First-principles data

- Mn2FeIr2CoAl2 (P-4m2): HSE06 (remark: another spin order may be lower) total magnetic moment 11.98 μB per formula unit
- NbI$_{3}$Cl (C2/m, #12): r2SCAN+rVV10 total magnetic moment 0.00 μB per formula unit
- NbNF (P4/mmm, #123): r²SCAN total magnetic moment 0.00 μB per formula unit
- FeCoPt$_{2}$Ni$_{4}$ (C222, #21): r²SCAN (remark: another spin order may be lower) total magnetic moment 9.15 μB per formula unit
- K$_{4}$Co$_{7}$O$_{16}$ (P2$_{1}$, #4): CAM-B3LYP (remark: another spin order may be lower) total magnetic moment 11.00 μB per formula unit
- BaPd$_{2}$ (P6/mmm, #191): PBE total magnetic moment 0.00 μB per formula unit
- calcite-type nickel carbonate: LDA total magnetic moment 0.00 μB per formula unit
- CsMnSb (P4/nmm): r2SCAN+rVV10 total magnetic moment 0.00 μB per formula unit
- Co$_{4}$PtNi$_{8}$ (C2/m, #12): HSE12s (remark: doubtful: the cells may be in different spin or electronic states, so their differences needn't come from the stated change) total magnetic moment 16.36 μB per formula unit
- LaCo$_{9}$Si$_{4}$ (I4/mcm, #140): r²SCAN (remark: the magnetic order is undecided) total magnetic moment 10.15 μB per formula unit
- Na5Ca2LaN2 (P3m1): vdW-DF-cx total magnetic moment 0.00 μB per formula unit
- Na₂RuSbO₆ (C2/m): r²SCAN total magnetic moment 0.00 μB per formula unit
- Ni$_{4}$In (P-6m2, #187): PBEsol (remark: another spin order may be lower) total magnetic moment 1.87 μB per formula unit
- B2 HfRu (Pm-3m, #221): PBE total magnetic moment 0.00 μB per formula unit
- Mg3Hf4Co4Cu3Sb7 (R3): r²SCAN total magnetic moment 0.00 μB per formula unit
- NiGe2 (I4/mcm): r²SCAN total magnetic moment 0.00 μB per formula unit